DFT results

When LaAgO2 (P63/mmc) is calculated with GGA-PBEsol, the unit-cell volume (Z = 2) is 151.2 Å³.